Calculations on CuTa2F12 (P-1) with r2SCAN+rVV10 yield a computed least direct gap of 1.42 eV and a computed band gap with spin-orbit coupling of 1.41 eV.